compound; symmetry; functional; result
Bi3Ba6N2; I4/mmm; r2SCAN+rVV10; density of states N(E) averaged over approximately E_F ± 0.4 eV 1.161 states/eV per atom
CaF2-type Al2Pt; -; GGA-PBEsol; "density of states N(E) averaged over approximately E_F ± 0.4 eV 0.393 states/eV per atom; G_VRH 41.98 GPa; modulus of elasticity (Hill average) 114.5 GPa; elastic modulus C11 186.9 GPa; elastic modulus C12 116.1 GPa; elastic modulus C44 47.03 GPa"